When ScWO4 (Cmmm) is calculated with DFT (PBEsol), the lowest q = 0 optical phonon frequency ν_opt (minus sign if imaginary) is 117.7 cm^-1.
When tetragonal ordered Mg0.5Hg0.5GeAs2 (I-4) is calculated with DFT (PBEsol), the lowest q = 0 optical phonon frequency ν_opt (minus sign if imaginary) is 36.41 cm^-1.
When GaN (R3m) (-1.6% biaxial strain in the (0001) plane) is calculated with DFT (r2SCAN), the lowest q = 0 optical phonon frequency ν_opt (minus sign if imaginary) is 89.14 cm^-1, the orientationally averaged electronic relative permittivity εr,∞ is 5.383, the polarization-averaged long-wavelength refractive index is 2.320 and the birefringence (ne − no) is 0.049. When unstrained GaN (wurtzite, P63mc) is measured, the electronic permittivity is 5.4 and the refractive index is 2.3 (infrared).
When Bi2GeS (I-42d) is calculated with PET-MAD-S 1.6 (machine-learned potential), the lowest q = 0 optical phonon frequency ν_opt (minus sign if imaginary) is -81.60 cm^-1.
We ran DFT (r2SCAN) on monoclinic Bi2Te2O7 (C2/m) (under uniaxial strain of -1% in the [100] direction) and found that its lowest q = 0 optical phonon frequency ν_opt (minus sign if imaginary) is -64.28 cm^-1, its orientationally averaged electronic relative permittivity εr,∞ is 4.695 and its polarization-averaged long-wavelength refractive index is 2.167.
When tetragonal NbNi8 (I4/mmm) is calculated with SevenNet-0 (machine-learned potential), the lowest q = 0 optical phonon frequency ν_opt (minus sign if imaginary) is 133.7 cm^-1.
When rhombohedral ZnSnSSe (R-3m) is calculated with PET-MAD-S 1.6 (machine-learned potential), the lowest q = 0 optical phonon frequency ν_opt (minus sign if imaginary) is -67.49 cm^-1.
We ran PET-MAD-S 1.6 (machine-learned potential) on trigonal In5GaSb6 (P31m) and found that its lowest q = 0 optical phonon frequency ν_opt (minus sign if imaginary) is 36.69 cm^-1, its average lattice thermal conductivity at 300 K is 9.379 W/m·K, its lattice thermal conductivity perpendicular to the c axis at 300 K is 9.235 W/m·K, its lattice thermal conductivity parallel to c (300 K) is 9.666 W/m·K and its κl,avg (300 K, no isotope scattering) is 9.419 W/m·K.
When MgHgZn3S5 (R3m) is calculated with DFT (PBEsol), the lowest q = 0 optical phonon frequency ν_opt (minus sign if imaginary) is 28.45 cm^-1.
When Sc2Hf2O7 (C2/m) is calculated with DFT (PBEsol), the lowest q = 0 optical phonon frequency ν_opt (minus sign if imaginary) is 32.77 cm^-1, the orientationally averaged electronic relative permittivity εr,∞ is 4.018 and the polarization-averaged long-wavelength refractive index is 2.005.
We ran PET-OMAD-S (machine-learned potential) on NbTa2Mo3 (Amm2) and found that its lowest q = 0 optical phonon frequency ν_opt (minus sign if imaginary) is 112.6 cm^-1.
When chalcopyrite AgGaSe2 (I-42d) (at 1.5 GPa) is calculated with hybrid DFT (HSE06), the lowest q = 0 optical phonon frequency ν_opt (minus sign if imaginary) is 26.22 cm^-1.
When Sr2AuAs (R-3m) is calculated with DFT (r2SCAN), the lowest q = 0 optical phonon frequency ν_opt (minus sign if imaginary) is 60.52 cm^-1.
We ran DFT (PBEsol) on trigonal Rb2PdF6 (P-3m1) and found that its lowest q = 0 optical phonon frequency ν_opt (minus sign if imaginary) is 63.90 cm^-1, its orientationally averaged electronic relative permittivity εr,∞ is 2.528, its polarization-averaged long-wavelength refractive index is 1.590 and its birefringence (ne − no) is -0.046.
We ran PET-OMat-S (machine-learned potential) on rhombohedral ordered In0.4Al0.6As0.4Sb0.6 (R3m) and found that its lowest q = 0 optical phonon frequency ν_opt (minus sign if imaginary) is 29.17 cm^-1.
We ran DFT (r2SCAN) on AuCuIn4 (P4/mmm) (+1% biaxial strain in the (110) plane, other dimensions held) and found that its lowest q = 0 optical phonon frequency ν_opt (minus sign if imaginary) is 64.83 cm^-1.